DFT results

YNbSi (space group P4/nmm)
functional: PET-OMat-S (machine-learned potential)
cell volume: 125.2 Å³
number of formula units Z: 2

ReRhPt (space group Pnma, No. 62)
functional: r2SCAN
cell volume: 172.4 Å³
number of atoms in the cell: 12
volume per atom: 14.37 Å³

C10H10I4N2Pt (space group C2/m, No. 12)
functional: HSE06+D3(BJ)
cell volume (54 atoms): 755.8 Å³

Pb3CdTe2S2 (space group Pmmm, No. 47)
functional: r2SCAN+rVV10+SOC
cell volume (Z = 1): 230.6 Å³

α-MnMoO4 (space group C2/m)
functional: revPBE+D3
remark: D3 may have made this false
cell volume (Z = 8): 675.4 Å³

L10-ordered PdFe
functional: LAK
remark: not the ground state
cell volume: 29.50 Å³
number of atoms in the cell: 2

Zr2Ni2InSb (space group I-42d, No. 122)
functional: r2SCAN
cell volume (24 atoms): 456.5 Å³
volume per atom: 19.02 Å³

CsCaBr3 (space group Cmcm)
functional: r2SCAN
cell volume: 723.8 Å³
number of atoms in the cell: 20

barium metaantimonate (BaSb2O6) (space group P-31m, No. 162)
functional: PET-OMAD-S (machine-learned potential)
cell volume (9 atoms): 142.7 Å³
volume per atom: 15.86 Å³

GaAlNP (space group R3m, No. 160)
functional: r2SCAN
cell volume (hexagonal axes, Z = 6): 367.6 Å³

BaYZn4 (space group C2/m)
functional: PBEsol
cell volume (Z = 2): 273.4 Å³

CdCuSb (space group F-43m, No. 216)
functional: PET-OMat-S (machine-learned potential)
cell volume: 258.5 Å³
number of atoms in the cell: 12
volume per atom: 21.54 Å³

AgPb2PaS5 (space group Cmc2_1, No. 36)
functional: r2SCAN+rVV10
cell volume (Z = 4): 892.4 Å³

La4Fe (space group Fdd2)
functional: r2SCAN
cell volume: 1382 Å³
number of atoms in the cell: 40

PdPt5 (space group C2/m, No. 12)
functional: PBEsol
cell volume (Z = 2): 178.6 Å³

9R-barium manganese trioxide
functional: r2SCAN+U
cell volume (hexagonal axes, 45 atoms): 584.1 Å³

Mg3HfCu8 (space group P3m1, No. 156)
functional: r2SCAN
cell volume: 168.7 Å³
number of atoms in the cell: 12

LaAgSb2 (space group P4/nmm, No. 129)
functional: rev-vdW-DF2
cell volume: 217.2 Å³
number of formula units Z: 2

Ti2TaN2 (space group C2/m, No. 12)
functional: r2SCAN
cell volume (120 atoms): 1375 Å³
volume per atom: 11.46 Å³

YTaN2 (space group R-3m, No. 166)
functional: PBEsol
cell volume (hexagonal axes): 143.0 Å³
number of atoms in the cell: 12

Zr2V3Ni (space group R-3m, No. 166)
functional: MACE-MPA-0 (machine-learned potential)
cell volume (hexagonal axes): 289.2 Å³
number of atoms in the cell: 18

CuAlGe2Si4As4 (space group C222, No. 21)
functional: HSE06
cell volume (Z = 2): 510.7 Å³
volume per atom: 21.28 Å³

NbSnS2Se2 (space group P-3m1, No. 164)
functional: rev-vdW-DF2
cell volume (6 atoms): 133.4 Å³
volume per atom: 22.24 Å³

CeTe (space group Fm-3m)
functional: PBEsol
cell volume: 242.1 Å³
number of formula units Z: 4